{"compound": "triclinic C₆H₆Cl₆FeO₉Ru₂", "space_group": "No. 2", "method": "PBEsol+DMFT", "calculated band gap [eV]": 1.4}
{"compound": "Na2Li2OsO6", "space_group": "P-31m", "method": "DFT (r2SCAN)", "distance to the next valence band [eV]": 0.07}
{"compound": "hexagonal TaC", "space_group": "No. 194", "experimental value": "TaC (cubic, Fm-3m): cohesive energy = 8.51 eV per atom (atomization energy from thermochemical data at 298 K); TaC (rock-salt (B1), Fm-3m): density = 14.53 g/cm³ (X-ray diffraction)", "method": "DFT (r2SCAN)", "density [g/cm³]": 14.46, "energy above competing phases [meV/atom]": 10, "cohesive energy [eV/atom]": 8.46, "states at Fermi level [per eV per atom]": 0.17}
{"compound": "Zn8GaAl2", "space_group": "C2/m", "method": "DFT (r2SCAN)", "colour CIELAB (L*)": 91, "colour CIELAB (a*)": 6, "colour CIELAB (b*)": -1, "colour CIELAB (C*)": 6}
{"compound": "tetragonal NiCaPN", "space_group": "No. 129", "method": "DFT (r2SCAN)", "shear modulus [GPa]": 72.7, "Young's modulus [GPa]": 184, "Poisson ratio": 0.27, "density [g/cm³]": 4.44, "hydrostatic bulk modulus [GPa]": 130, "universal anisotropy index": 0.18}
{"compound": "rhombohedral Bi₂Sr₃Se₆", "space_group": "No. 166", "method": "DFT (LDA)", "remark": "doubtful: it includes the strain energy of another functional's geometry", "formation energy [eV/atom]": -1.4}
{"compound": "CuPtO2", "space_group": "Pmmm", "method": "r2SCAN+U", "reflectance (450 nm) [%]": 27, "reflectance (550 nm) [%]": 38, "reflectance (633 nm) [%]": 41, "reflectance (650 nm) [%]": 43}
{"compound": "rhombohedral Sn₂CuBa", "space_group": "No. 166", "method": "GAM", "density of states within about 0.2 eV of the Fermi level [states/eV per atom]": 0.449, "mean Fermi velocity [10⁵ m/s]": 6.267}
{"compound": "zinc-blende GaAs", "space_group": "F-43m", "system": "interstitial Ru", "method": "DD-RSH-CAM", "transition level above valence band (+2/+1) [eV]": 0.26, "transition level below conduction band (+2/+1) [eV]": 1.27}
{"compound": "Sr3MgAl", "space_group": "Cmcm", "method": "DFT (r2SCAN)", "colour CIELAB (L*)": 77, "colour CIELAB (a*)": 2, "colour CIELAB (b*)": -3, "colour CIELAB (C*)": 3}
{"compound": "cubic AuMoTi₂(110) surface", "space_group": "No. 225", "system": "8.9 Å thin film", "method": "r2SCAN+SOC", "density of states within about 0.2 eV of the Fermi level [states/eV per atom]": 0.837}
{"compound": "hexagonal InZr₄GeN₂", "space_group": "No. 187", "method": "DFT (r2SCAN)", "electrons per atom (filled shells, Zr 4d)": 2.8, "band centre from the Fermi level (filled shells, Zr 4d) [eV]": -3.01, "electrons per atom (filled shells, In 5s)": 1.1, "band centre from the Fermi level (filled shells, In 5s) [eV]": -5.72, "electrons per atom (filled shells, In 5p)": 2.2, "band centre from the Fermi level (filled shells, In 5p) [eV]": -2.79}
{"compound": "tetragonal Al₉ZnSc₂", "space_group": "No. 123", "method": "DFT (r2SCAN)", "interband ε2 (3 eV)": 19, "interband ε2 (5 eV)": 6.1}
{"compound": "orthorhombic RuBaN₃", "space_group": "No. 63", "method": "DFT (r2SCAN)", "electrons per atom (filled shells, Ba 5p)": 6.0, "band centre from the Fermi level (filled shells, Ba 5p) [eV]": -13.96, "electrons per atom (filled shells, Ru 4d)": 6.4, "band centre from the Fermi level (filled shells, Ru 4d) [eV]": -3.80, "electrons per atom (filled shells, N 2p)": 3.6, "band centre from the Fermi level (filled shells, N 2p) [eV]": -5.79}
{"compound": "brannerite-type V₂ZnO₆", "space_group": "No. 12", "system": "holes", "method": "HSE06 + SOC", "Seebeck coefficient at 600 K (doping 1e+18 per cm³) [μV/K]": 713, "Seebeck coefficient at 600 K (doping 1e+19 per cm³) [μV/K]": 515, "Seebeck coefficient at 600 K (doping 1e+20 per cm³) [μV/K]": 319, "Seebeck coefficient at 600 K (doping 1e+21 per cm³) [μV/K]": 139}
{"compound": "Mg2ZnBi2", "space_group": "P3m1", "method": "HISS+SOC", "calculated band gap [eV]": 0.0}
{"compound": "tetragonal AlHg₂AgTe₄", "space_group": "No. 121", "method": "PET-OMat-S+D3(BJ) (machine-learned potential)", "formation energy [eV/atom]": -0.2}
{"compound": "monoclinic AgLa₂P₂O", "space_group": "No. 12", "method": "DFT (r2SCAN)", "elastic constant (C46) [GPa]": -12.1}
{"compound": "orthorhombic Al₅ZrHfSi", "space_group": "No. 51", "method": "the Boltzmann equation for a metal (on r2SCAN's electron-phonon coupling, with PBEsol's spin-orbit correction)", "mean free path of electrons at 300 K in r2SCAN, with any correction for spin-orbit coupling [nm]": 13.0, "phonon-limited resistivity at 300 K [μΩ cm]": 23.79, "resistivity at 300 K of a square wire 8 nm wide in r2SCAN, with any correction for spin-orbit coupling [μΩ cm]": 29.8, "Drude lifetime of the electrons at 300 K in r2SCAN, with any correction for spin-orbit coupling [fs]": 17.3, "ratio of the highest to the lowest resistivity by direction in r2SCAN, with any correction for spin-orbit coupling": 7.26, "phonon-limited resistivity at 300 K along the best direction in r2SCAN, with any correction for spin-orbit coupling [μΩ cm]": 14.82}
{"compound": "monoclinic UTl₂NaSe₄", "space_group": "No. 10", "method": "r2SCAN+rVV10", "electron density of states mass [m_e]": 5.6, "effective density of conduction states at 300 K [per cm³]": 3.4e+20, "distance to the next conduction band of its spin [eV]": 0.07, "hole mass [m_e]": 1.1, "hole density of states mass [m_e]": 1.7, "effective density of valence states at 300 K [per cm³]": 5.7e+19}
{"compound": "ZB InP", "system": "complex of S replacing P and Mg replacing In (S(P)–Mg(In))", "method": "DFT (r2SCAN)", "binding energy (positive if they attract) (Mg_In(-1) + S_P(+1) → Mg_In–S_P(0)) [eV]": 0.60}
{"compound": "trigonal Sn₃SSe₅", "space_group": "No. 156", "method": "rVV10", "remark": "doubtful: the gap is so narrow that the bands may be inverted", "mean electron effective mass [m_e]": 0.27}
{"compound": "orthorhombic AmBaO₃", "space_group": "No. 74", "method": "DFT (r2SCAN)", "magnetisation [T]": 0.70}
{"compound": "orthorhombic TaBa₂O₃N", "space_group": "No. 63", "method": "DFT (r2SCAN)", "field gradient Vzz (Ba) [×10²¹ V/m²]": -5.36, "field gradient's asymmetry (Ba)": 0.01, "quadrupole coupling size (Ba) [MHz]": 30.6, "highest NQR line (Ba) [MHz]": 15.3, "field gradient Vzz (Ta) [×10²¹ V/m²]": 3.40, "field gradient's asymmetry (Ta)": 0.97}
{"compound": "tetragonal Ga₄ZnIr", "space_group": "No. 140", "system": "neutral Ir-site vacancy (V(Ir)), relative to the pure elements, supercell of 24 atoms", "method": "DFT (LDA)", "remark": "doubtful: it includes the strain energy of another functional's geometry", "formation energy [eV]": 2.2}
{"compound": "amorphous GeSe", "method": "r2SCAN+rVV10", "remark": "a learned potential made the glass", "density [g/cm³]": 4.778, "Young's modulus [GPa]": 30.364, "mean coordination": 3.010, "mean bond length [Å]": 2.483, "formation energy [eV/atom]": -0.117}
{"compound": "orthorhombic MnRb₂Se₂", "space_group": "No. 72", "method": "r2SCAN+rVV10", "elastic constant (C44) [GPa]": 3.6, "elastic constant (C55) [GPa]": 11.5, "elastic constant (C66) [GPa]": 5.8}
{"compound": "Ni3Ga", "space_group": "I4/mmm", "system": "+0.75% uniaxial strain along [110]", "method": "HISS", "density of states within about 0.2 eV of the Fermi level [states/eV per atom]": 0.384, "mean Fermi velocity [10⁵ m/s]": 5.649, "energy relative to the unstrained cell [meV/atom]": 0.265, "uniaxial stress, positive in tension [GPa]": 0.842}
{"compound": "cubic GeC₂N₄", "space_group": "No. 224", "system": "keeping the SiC₂N₄ lattice", "method": "PET-MAD-S 1.6+D3(BJ) (machine-learned potential)", "remark": "without LO-TO splitting", "highest zone-center phonon frequency [cm-1]": 2638}
{"compound": "triclinic MoVTa₄C₄", "space_group": "No. 2", "system": "Sc replacing Ta (Sc(Ta)) (site 2 of 2), 1 out of 12", "method": "hybrid DFT (HSE06)", "remark": "doubtful: the cells may differ in a second way, such as a distortion that only some of them made, so their differences needn't come from the stated change", "density of states within about 0.4 eV of the Fermi level [states/eV per atom]": 0.362}
{"compound": "beta-Mg₂SiO₄", "system": "Zn replacing Si (Zn(Si)), 1 out of 4", "experimental value": "undoped Mg2SiO4 (forsterite, Pnma): band gap = 8.8 eV (298 K, approximate value)", "method": "BLYP", "calculated widest gap near the Fermi level [eV]": 4.351, "calculated gap between filled and empty levels [eV]": 0.000}
{"compound": "cubic Al₂IrFe(311) surface", "space_group": "No. 225", "method": "DFT (r2SCAN)", "work function [eV]": 4.3}